Calculated properties

orthorhombic magnesium mercury sulfide (MgHgS2) (space group Pna21) by r²SCAN+rVV10 -> unit-cell volume 383.5 Å³, number of atoms in the cell 16
KYCu2O4 (space group Amm2) by LDA -> unit-cell volume 203.5 Å³, number of atoms in the cell 16
LiI (space group Fm-3m) by PBEsol -> unit-cell volume (Z = 4) 205.8 Å³
C14H12Co3N2O12 (space group P-1) by r²SCAN+rVV10 -> unit-cell volume 392.2 Å³, number of formula units Z 1
monoclinic Nb8MgGe4C6 (space group P2/m) by r2SCAN -> unit-cell volume (Z = 1) 278.5 Å³, volume per atom 14.66 Å³
tetragonal mercuric bromide (HgBr2) (space group P42/nmc) by LDA -> unit-cell volume (6 atoms) 182.3 Å³
tetragonal lanthanum scandium rhodium silicide (LaScRhSi2) (space group I-4m2) by MACE-MPA-0 (machine-learned potential) -> unit-cell volume 196.1 Å³, number of formula units Z 2
trigonal Hf3S5Te (space group P31m) by LDA -> unit-cell volume (9 atoms) 203.4 Å³, volume per atom 22.60 Å³
cubic hafnium zirconium nitride (Hf3ZrN4) (space group Pm-3m) by LAK -> unit-cell volume 95.24 Å³, number of formula units Z 1
rhombohedral Ca-Zn-In compound Ca4ZnIn2 (space group R-3m) by r2SCAN -> unit-cell volume (hexagonal axes, 21 atoms) 650.8 Å³, volume per atom 30.99 Å³
monoclinic tungsten pentoxide (W2O5) (space group P2/m) by r2SCAN -> unit-cell volume 180.7 Å³, number of formula units Z 2, volume per atom 12.91 Å³
rhombohedral Pt3SiGe4 (space group R3m) by HSE06 -> unit-cell volume (hexagonal axes, Z = 3) 464.6 Å³
ScZrAg (space group Cmcm) by r2SCAN -> unit-cell volume 252.8 Å³, number of atoms in the cell 12
colquiriite-type LiSAF by PBE -> unit-cell volume (Z = 2) 238.5 Å³
orthorhombic lithium zinc germanate (Li2ZnGeO4) (space group Pmn21) by r2SCAN -> unit-cell volume (16 atoms) 171.0 Å³, volume per atom 10.69 Å³
monoclinic Ti2ZrMoHfN5 (space group Cm) by PBEsol -> unit-cell volume 207.9 Å³, number of formula units Z 2, volume per atom 10.40 Å³
tetragonal lead tin mercury selenide (Pb2SnHg2Se5) (space group I4mm) by PET-OMat-S (machine-learned potential) -> unit-cell volume (Z = 2) 550.1 Å³
orthorhombic KGeVO4 (space group Pna21) by PBE+U -> unit-cell volume 472.1 Å³, number of atoms in the cell 28
orthorhombic Sc2La3P4As (space group Immm) by PBEsol -> unit-cell volume (Z = 2) 474.5 Å³
tetragonal SnMg2S2Te (space group I4/mmm) by PET-MAD-S 1.6 (machine-learned potential) -> unit-cell volume (Z = 2) 282.9 Å³
monoclinic hafnium tetrachloride (HfCl4) (space group P2/c) by PBE+D3(BJ) -> unit-cell volume 274.3 Å³, number of formula units Z 2
Fe3Co2PdNi6 (space group Pm) by PET-OMat-S (machine-learned potential) -> unit-cell volume (12 atoms) 137.3 Å³
ZrTi2Ru3 (space group P4/mmm) by r2SCAN -> unit-cell volume (6 atoms) 92.28 Å³, volume per atom 15.38 Å³
Cs2LiAlCl6 (space group Fm-3m) by SevenNet-l3i5+D3(BJ) (machine-learned potential) -> unit-cell volume (40 atoms) 1012 Å³
rhombohedral Ti-Ru compound Ti4Ru3 (space group R-3) by r2SCAN -> unit-cell volume (hexagonal axes) 618.2 Å³, number of formula units Z 6
LuMnCo4 (space group F-43m) by r2SCAN -> unit-cell volume 324.5 Å³, number of formula units Z 4
trigonal bismuth telluroiodide (BiTeI) (space group P3m1) by r²SCAN+rVV10 -> unit-cell volume (3 atoms) 115.3 Å³
Li9SiGe2 (space group Immm) by optPBE-vdW -> unit-cell volume 358.6 Å³, number of formula units Z 2, volume per atom 14.94 Å³
monoclinic Rh-Pt compound Rh6Pt (space group C2/m) by r2SCAN -> unit-cell volume 195.1 Å³, number of atoms in the cell 14
hexagonal titanium iron antimonide (TiFeSb) (space group P63mc) by r2SCAN -> unit-cell volume 103.0 Å³, number of formula units Z 2, volume per atom 17.16 Å³
anatase (titanium dioxide) by GFN1-xTB (tight binding) -> unit-cell volume 122.1 Å³, number of atoms in the cell 12
L10 NiCu by PBEsol -> unit-cell volume (2 atoms) 21.54 Å³